{"compound": "Sr₂FePt₄Ge₃", "space_group": "P-4m2, no. 115", "method": "r²SCAN", "energy above hull (E_hull) [meV atom⁻¹]": 42, "cohesive energy [eV atom⁻¹]": 5.02, "total DOS at the Fermi energy [per eV per atom]": 0.51, "band-structure Sommerfeld coefficient γ_band [mJ/(mol K²)]": 12.0, "crystallographic density Dx [g/cm^3]": 10.5, "spin-orbit-corrected formation energy per atom [eV atom⁻¹]": -0.735}
{"compound": "WRh₂Ir", "space_group": "Amm2, no. 38", "method": "r²SCAN", "energy above hull (E_hull) [meV atom⁻¹]": 0.0, "cohesive energy [eV atom⁻¹]": 6.81, "total DOS at the Fermi energy [per eV per atom]": 0.71, "band-structure Sommerfeld coefficient γ_band [mJ/(mol K²)]": 6.64, "crystallographic density Dx [g/cm^3]": 17.04, "spin-orbit-corrected formation energy per atom [eV atom⁻¹]": -0.315}
{"compound": "CaMg2Bi2", "space_group": "P-3m1", "method": "r2SCAN+rVV10", "heat capacity at 50 K and constant volume [J/(mol K)]": 49.5, "heat capacity at 100 K and constant volume [J/(mol K)]": 88.0, "heat capacity at 200 K and constant volume [J/(mol K)]": 112.5, "heat capacity at 298 K and constant volume [J/(mol K)]": 119.0, "heat capacity at 600 K and constant volume [J/(mol K)]": 123.5, "heat capacity at 1000 K and constant volume [J/(mol K)]": 124.0}
{"compound": "Pd₃Se₂", "space_group": "R32, no. 155", "method": "a learned potential, harmonic, at constant volume, without any electrons' part, on a structure that the potential relaxed and DFT didn't", "harmonic phonon heat capacity at 298 K calculated with a machine-learned potential [J/(mol K)]": 119.0}
{"compound": "Na₂Cu(NO₃)₄", "space_group": "P2₁/c, no. 14", "method": "r²SCAN", "entropy of lattice vibrations at 50 K [J/(mol K)]": 51, "entropy of lattice vibrations at 100 K [J/(mol K)]": 148, "entropy of lattice vibrations at 200 K [J/(mol K)]": 300, "entropy of lattice vibrations at 298 K [J/(mol K)]": 412, "entropy of lattice vibrations at 600 K [J/(mol K)]": 656, "entropy of lattice vibrations at 1000 K [J/(mol K)]": 870}
{"compound": "Y2ScB6", "space_group": "Pbam", "method": "r²SCAN", "energy above hull (E_hull) [meV atom⁻¹]": 93, "cohesive energy [eV atom⁻¹]": 6.12, "total DOS at the Fermi energy [per eV per atom]": 0.35, "band-structure Sommerfeld coefficient γ_band [mJ/(mol K²)]": 7.47, "crystallographic density Dx [g/cm^3]": 4.57}
{"compound": "Gd4MnFe3Si4", "space_group": "I-42m", "method": "PBEsol+DMFT", "electronic specific-heat coefficient γ [mJ/(mol K²)]": 61.31}
{"compound": "Ti4GaSn", "space_group": "P-6m2", "method": "r²SCAN", "energy above hull (E_hull) [meV atom⁻¹]": 41, "cohesive energy [eV atom⁻¹]": 4.54, "total DOS at the Fermi energy [per eV per atom]": 0.61, "band-structure Sommerfeld coefficient γ_band [mJ/(mol K²)]": 8.58, "crystallographic density Dx [g/cm^3]": 6.12, "spin-orbit-corrected formation energy per atom [eV atom⁻¹]": -0.396}
{"compound": "HfZr₅N₆", "space_group": "C2/m, no. 12", "method": "r²SCAN", "energy above hull (E_hull) [meV atom⁻¹]": 27, "cohesive energy [eV atom⁻¹]": 7.23, "total DOS at the Fermi energy [per eV per atom]": 0.31, "band-structure Sommerfeld coefficient γ_band [mJ/(mol K²)]": 8.9, "crystallographic density Dx [g/cm^3]": 8.30, "spin-orbit-corrected formation energy per atom [eV atom⁻¹]": -1.930}
{"compound": "BaYZrPdAu", "space_group": "I4/mmm, no. 139", "method": "PET-MAD, harmonic, at constant volume, on a structure that the potential relaxed and DFT didn't", "harmonic phonon heat capacity at 298 K calculated with a machine-learned potential [J/(mol K)]": 122.5}
{"compound": "Ba₆RhPtAg", "space_group": "P-31c, no. 163", "method": "r²SCAN", "energy above hull (E_hull) [meV atom⁻¹]": 20, "cohesive energy [eV atom⁻¹]": 3.29, "total DOS at the Fermi energy [per eV per atom]": 0.55, "band-structure Sommerfeld coefficient γ_band [mJ/(mol K²)]": 11.61, "crystallographic density Dx [g/cm^3]": 4.97, "spin-orbit-corrected formation energy per atom [eV atom⁻¹]": -0.362}
{"compound": "ThBeSn", "space_group": "P63/mmc", "method": "r²SCAN", "energy above hull (E_hull) [meV atom⁻¹]": 0.0, "cohesive energy [eV atom⁻¹]": 4.81, "total DOS at the Fermi energy [per eV per atom]": 0.19, "band-structure Sommerfeld coefficient γ_band [mJ/(mol K²)]": 1.32, "crystallographic density Dx [g/cm^3]": 8.82, "spin-orbit-corrected formation energy per atom [eV atom⁻¹]": -0.480}